First-principles data

compound	symmetry	system	measured	functional	remark	result
Yb2TlGe2	P4/mbm	-	-	r2SCAN	-	total magnetic moment per atom 0.00 μB/atom
CaNa2O2	P-3m1, trigonal	-	-	diffusion Monte Carlo on cohesion (with LDA's fixed nodes)	-	diffusion Monte Carlo cohesive energy 4.00 eV atom⁻¹
Ge defect in Al35Ga12B1N48 (−2% strain)	-	-	-	VASP (PBEsol, Makov-Payne)	-	depth of the (+/−) level -0.0875 eV; effective U 0.279 eV; E_opt 1.25 eV
Pd2Si2Zr	I4/mmm, tetragonal	-	-	LDA	-	lowest zone-center optical phonon frequency (negative if imaginary) 76.80 cm^-1
Br5GaSn2	P21/c, monoclinic	-	-	r2SCAN+rVV10	-	ρ_calc 4.82 g cm⁻³; E_compound − E_competing phases 41 meV/atom; energy of cohesion 2.91 eV atom⁻¹
B3PrSi	I-4m2, tetragonal	non-spin-polarized	-	PBE	4f levels left out	calculated band gap 0.00 eV
In2SeS	P4/nmm	-	-	r2SCAN+rVV10	-	ρ_calc 6.06 g cm⁻³; E_compound − E_competing phases 40 meV/atom; energy of cohesion 3.41 eV atom⁻¹
CaPb3	Pm-3m, cubic	at the lattice parameters of LaPb3	-	PBEsol	-	electronic density of states near the Fermi level (within about 0.2 eV) 0.369 states/eV per atom
Bi2S2Se	P-3m1, trigonal	-	-	r2SCAN+rVV10	-	average volume per atom 27.5 Å³ per atom
CuGa2N4P	I-4, tetragonal	-	-	r2SCANh	-	E_compound − E_competing phases 31 meV/atom
Ta4W4Mo	P-3m1	-	-	r2SCAN	-	ρ_calc 17.24 g cm⁻³; E_compound − E_competing phases -30 meV/atom; energy of cohesion 7.84 eV atom⁻¹; DOS at the Fermi level 0.56 per eV per atom
LiLaOS	P4/nmm	-	-	r2SCANh	-	E_form -2.77 eV atom⁻¹
Mo3Ta2	R-3m, rhombohedral	-	-	r2SCAN	-	second-order elastic constant C33 333.2 GPa; second-order elastic constant C44 125.1 GPa; directionally averaged bare plasma frequency 6.250 eV; intraband plasma frequency ω_p (E ∥ ab) 6.478 eV; Drude plasma frequency for light polarized along c 5.766 eV; product of resistivity and electron mean free path, averaged over directions 9.789 10⁻¹⁶ Ω m²
InAlN2	P3m1	-	-	PBEsol	-	second-order elastic constant C33 333.1 GPa; second-order elastic constant C44 62.34 GPa; ν_H 0.297; empirically predicted hardness H_V 11.47 GPa; longitudinal wave velocity of the polycrystalline aggregate 6.945 km s⁻¹; S-wave velocity of the polycrystalline material 3.729 km s⁻¹
O3PtZn	R-3, rhombohedral	-	-	r2SCAN	-	total magnetic moment per atom 0.00 μB/atom
MoS4Sn	Pmmn, orthorhombic	2D sheet, thickness of 2 layers	-	PBE+D3(BJ)	-	cleavage energy E_cl 0.47 J/m^2
N3ReW2	P4/mmm, tetragonal	-	-	r2SCAN	-	total magnetic moment per atom 0.00 μB/atom
CuF5K	P4/nmm, tetragonal	-	-	r2SCAN	-	calculated band gap 1.51 eV
O4TiV	I-4m2, tetragonal	(110) biaxial strain, ε_∥ = +2.25%, ε_⊥ = 0	-	PBEsol	-	calculated band gap 0.00 eV
K2SrC2O6	R-3m	-	-	LDA	doubtful: it includes the strain energy of another functional's geometry	E_form -2.26 eV atom⁻¹
HfZr2NbN4	I-4m2	-	-	r2SCAN	-	lowest zone-center optical phonon frequency (negative if imaginary) 116.2 cm^-1
PSiTc	Cmc21, orthorhombic	-	-	r2SCAN	-	ρ_calc 6.07 g cm⁻³; energy of cohesion 5.29 eV atom⁻¹
Ba2O4Th	I4/mmm, tetragonal	-	-	r2SCAN	-	total magnetic moment per atom 0.00 μB/atom
FeMoF6	R-3	-	-	r2SCAN	-	total magnetic moment per atom 0.25 μB/atom
GaAs grown at 1000 °C (anion share 0.65) with Be at a doping level of 10^19.9 cm⁻³	-	-	-	VASP (PBEsol with hybrid band edges)	-	log10 hole carrier concentration (cm-3) 19.89; log10 of the compensating charge concentration in cm⁻³ 17.97; chemical potential excess over saturation -0.298 eV
Ir2LiTi	I4/mmm, tetragonal	element: Ir	-	r2SCAN, with a core hole	-	mean Ir 4f7/2 core-level binding energy from core-hole calculations 59.77 eV; site-to-site spread in Ir 4f7/2 binding energy (max − min) 0.16 eV
FeLaNiO6Sr	R3, rhombohedral	-	-	r2SCAN+U	-	maximum atomic magnetic moment μ_max 3.30 μ_B; magnetization 0.51 T; magnitude of the spin polarisation of the Fermi-level density of states 100 %; lowest energy among non-FM spin configurations, referenced to FM 28 meV per magnetic atom
As2SrTa4W3	P4/mmm, tetragonal	-	-	r2SCAN	-	average volume per atom 18.1 Å³ per atom
tetragonal RhTi	-	-	-	r2SCAN	-	flat-surface absorptance averaged over the solar spectrum 41 %; plasmonic FOM (−Re ε/Im ε) at 800 nm 0.11; reflectance at 800 nm 60 %; visible light transmittance of a film 10 nm thick 25 %
LiNiPdF6	P42nm	-	-	a test of r2SCAN's magnetic order (no splitting calculated)	-	HSE06-calculated average altermagnetic (AM) splitting of opposite-spin bands 0.000 eV
chalcopyrite CuS2Tl	-	-	density 6.32 g/cm³ (chalcopyrite)	r2SCAN+rVV10	-	ρ_calc 6.28 g cm⁻³; E_compound − E_competing phases 3 meV/atom; energy of cohesion 3.47 eV atom⁻¹; DOS at the Fermi level 0.02 per eV per atom
InLi5Te4	I-42m, tetragonal	-	-	HSEsol	-	calculated band gap 2.27 eV